Within optB88-vdW, Al₅As₂BiP₂ (R3m) is found to have a volume of 24.1 A^3/atom.
FeRu₂(CO)₆Cl₆·8H₂O (P-1) was studied in r²SCAN+U+rVV10, where its Vzz at the Fe nucleus equals 19.0 ×10²¹ V/m², its ηQ(Fe) equals 0.64, its Vzz at the Ru nucleus equals -3.26 ×10²¹ V/m², its ηQ(Ru) equals 0.82, its unsigned quadrupole coupling constant (QCC) of Ru equals 36.3 MHz and its highest zero-field quadrupole resonance frequency of the Ru nuclei equals 9.89 MHz.